Calculated properties

Sc4C3 (I-43d) was studied in a thermal average over PBEsol's bands (fitted to HSE06's, with spin-orbit coupling), where its conductivity effective mass of holes from the HSE06 band structure equals 0.235 m_e.
BaMg2P2 (P-3m1, trigonal) was studied in a thermal average over PBEsol's bands (fitted to HSE06's, with spin-orbit coupling), where its conductivity effective mass of holes from the HSE06 band structure equals 0.728 m_e.